I41md NbP(101) on C2/m CuAl(10-1) by r2SCAN+rVV10 → interfacial work of separation 2.61 J m-2, shortest interatomic distance across the interface 2.24 Å, Φ(NbP) − Φ(CuAl) 0.01 eV
monoclinic germanium monophosphide, Ge monovacancy (V$_\text{Ge}$), lattice site 4i, frac. coords [0.25, 0, 0.71] by r2SCAN+rVV10 with HSE06 band edges (remark: further charges may be stable) → ZPL energy for hole capture by the -2 charge state 0.72 eV, relaxation energy for hole capture in charge state -2 0.22 eV, ⟨ħω⟩ (h⁺ capture, initial q = -2) 19 meV, lower bound on the HR factor for hole capture at charge -2 11.3, classical barrier for nonradiative hole capture in charge state -2 0.29 eV, luminescence peak if a centre of charge -2 captures a hole radiatively 0.50 eV
monoclinic LiAlAs$_{2}$O$_{7}$ in C2, monoclinic by r2SCAN meta-GGA → upper bound on the polarization switching barrier 640 meV/atom, upper limit on the intrinsic ferroelectric switching field E$_{sw}$ 349 MV/cm, E$_{nonpolar}$ − E$_{polar}$ 500 meV/atom
Pd4AuTe in Cmmm by r2SCAN meta-GGA → volume 17 Å3/atom
orthorhombic Sc$_{3}$Cu$_{4}$Ge$_{2}$Si$_{2}$ in Immm, orthorhombic by r2SCAN meta-GGA → number of electrons in occupied 3d states per Sc atom 2.0, centre of gravity of the occupied Sc 3d states with respect to the Fermi energy -2.29 eV, number of electrons in occupied 3d states per Cu atom 9.7, centre of gravity of the occupied Cu 3d states with respect to the Fermi energy -3.81 eV, number of electrons in occupied 4s states per Ge atom 1.4, centre of gravity of the occupied Ge 4s states with respect to the Fermi energy -9.16 eV
monoclinic Cs$_{2}$U$_{2}$NpSe$_{6}$ in C2/m, monoclinic by r2SCAN+rVV10 → E above hull 0.0 meV/atom, cohesive energy of the solid 4.84 eV per atom, density 6.07 g cm⁻³, formation energy with SOC -1.680 eV per atom
orthorhombic C$_{19}$H$_{20}$O in Cmc2$_{1}$, orthorhombic, F dopant on an O site (F$_\text{O}$), in equilibrium with the competing phases the host would decompose into by r2SCAN+rVV10 with HSE06 band edges → ΔE$_{f}$(q = +1) with the Fermi energy at the VBM 0.54 eV, ΔE$_{f}$(q = 0) with the Fermi energy at the VBM 1.43 eV, ΔE$_{f}$(q = -1) with the Fermi energy at the VBM 5.81 eV
C2H5N4Cl in P21 by r2SCAN+rVV10 → E above hull 339 meV/atom, cohesive energy of the solid 4.04 eV per atom, density 1.55 g cm⁻³